First-principles data

| compound | space group | system | theory | result |
|---|---|---|---|---|
| tetragonal B2 In1 Ru5 Zr2 | P4/mbm | - | DFT-r2SCAN | resistivity × MFP, worst axis 21.6 ×10⁻¹⁶ Ω m² |
| La2Pt4In3Ge | P-4m2 | - | DFT-r2SCAN | imaginary part of the interband dielectric function at 3 eV 8.4; imaginary part of the interband dielectric function at 5 eV 7.6 |
| La2Hf2O5S2 | I4/mmm | - | DFT-r2SCAN | ab-plane effective electron mass 0.47 m0 |
| Li4Al3NbO8 | R3m | start: r²SCAN | GW (G₀W₀@r2SCAN) | calculated bandgap energy 3.2 eV |
| monoclinic C6H8K2O8 | P2_1/c | - | r2SCAN+rVV10 | effective mass of electrons 28.00 m0 |
| tetragonal Nd1 O2 Pr1 Sb2 Zn2 | P4mm | - | DFT-r2SCAN | effective mass of electrons 0.19 m0 |
| cubic Co1 Ga1 Hf1 Ir1 | F-43m | - | DFT-r2SCAN | ε1 at 633 nm 11; imaginary dielectric function ε2(633 nm) 12 |
| P4/mmm TiAl(101) on P4/mmm NbRu(101) | - | - | r2SCAN+rVV10 | work of separation 4.28 J m-2; minimum atom–atom distance between film and substrate 2.40 Å; ΔΦ (TiAl relative to NbRu) -0.11 eV |